Calculated properties

K2ZnF2Cl2 [I4/mmm]; vdW-DF2; conventional cell volume (Z = 2) 353.2 Å³; volume per atom 25.23 Å³